First-principles data

compound, space group, theory, result
AgMgLa, "P6̄2m, No. 189", PBE, K0 48 GPa
GeCoSi, "F4̄3m, No. 216", PBEsol, ρ 6.556 g cm⁻³; nearest-neighbor distance averaged over all atoms 2.359 Å; unit-cell edge length a 5.448 Å; Ge-site bond length averaged over the 4 nearest neighbours 2.359 Å